Simulation summary

Task: estimate the r2SCAN result for Ca3Ni4Si4 (I-43m, #217).
Answer: total spin moment per formula unit 0.00 μB

Q: What does r2SCAN+rVV10 give for Pb3MgS4 (Pm-3m, #221)?
A: The total spin moment per formula unit is 0.00 μB.

Q: What does PBEsol give for UGeTe (I4/mmm, #139) (remark: other calculations of this phase find no net moment)?
A: The total spin moment per formula unit is 1.74 μB.

Task: estimate the PBEsol result for NbCo2Sn (Fm-3m).
Answer: total spin moment per formula unit 1.66 μB

Q: What does r2SCAN give for Nb6CrGa (Pm-3)?
A: The total spin moment per formula unit is 0.90 μB.

Task: estimate the r2SCAN result for AgNiO2 (C2/c) (remark: another spin order may be lower).
Answer: total spin moment per formula unit 1.0 μB

Q: What does r2SCAN give for Mn4Co4CN (P4/mmm, #123) (remark: another spin order may be lower)?
A: The total spin moment per formula unit is 20.61 μB.

Task: estimate the r2SCAN result for Cu2AlO4 (Fd-3m, #227).
Answer: total spin moment per formula unit 3.00 μB

Task: estimate the r2SCAN+rVV10 result for Ge3Se4 (I-42m).
Answer: total spin moment per formula unit 0.00 μB

Task: estimate the r2SCAN+rVV10 result for Li6GeSi (P21/m, #11).
Answer: total spin moment per formula unit 0.00 μB

Task: estimate the r2SCAN result for LaAl(BO3)2 (R-3, #148).
Answer: total spin moment per formula unit 0.00 μB

Q: What does PBE give for Al3C2N3 (R3m)?
A: The total spin moment per formula unit is 0.00 μB.